Calculated properties

| Crystal | Space group | System | Method | Remark | Birefringence Δn (ne − no) |
|---|---|---|---|---|---|
| rhombohedral PtZnF6 | R-3 | in the unit cell of PtHgF6 | DFT (PBEsol) | doubtful: two programs disagree under PBEsol | 0.068 |
| rhombohedral Mg2NBr | R-3m | - | DFT (PBEsol) | - | 0.142 |